First-principles data

TaNi2Pd (I4/mmm)
functional: r2SCAN
interband ε2 (3 eV): 33
interband ε2 (5 eV): 9.8

Bi/CdSe(000-1) interface
functional: r2SCAN with HSE06 band edges
remark: this method failed a lab check: a barrier's change between two contacts on one III–V crystal; this method failed a lab check: a barrier's change between two nitrides or other such compounds on Si or Ge
electron barrier: 0.290 eV
hole barrier: 1.13 eV

B2 PdAl (Pm-3m)
functional: r2SCAN
wavelength (dip in reflectance): 500 nm
reflectance (dip in reflectance): 15 %

Ca2Rh3Zn (R-3m), neutral Zn vacancy, 24-atom cell, from the pure elements
functional: BEEF-vdW
remark: doubtful: it includes the strain energy of another functional's geometry
formation energy: 2.00 eV